Simulation summary

r2SCAN meta-GGA gives Ho5S7 (C2/m) a ⟨V_Bader⟩(Ho) of 15.4 Å3 and a ⟨V_Bader⟩(S) of 27.4 Å3.

r2SCAN meta-GGA predicts that Y2Cu5Zn12 (R-3m) has a ⟨V_Bader⟩(Y) of 16.0 Å3, a ⟨V_Bader⟩(Cu) of 13.6 Å3 and a ⟨V_Bader⟩(Zn) of 15.0 Å3.

r2SCAN meta-GGA gives CsHgPdF5 (Imma) a ⟨V_Bader⟩(Cs) of 35.7 Å3, a ⟨V_Bader⟩(Hg) of 18.5 Å3, a ⟨V_Bader⟩(Pd) of 18.3 Å3 and a ⟨V_Bader⟩(F) of 15.0 Å3.

r2SCAN+rVV10 gives Cs2SrGeBr6 (Fm-3m) a ⟨V_Bader⟩(Cs) of 42.7 Å3, a ⟨V_Bader⟩(Sr) of 18.4 Å3, a ⟨V_Bader⟩(Ge) of 16.7 Å3 and a ⟨V_Bader⟩(Br) of 41.9 Å3.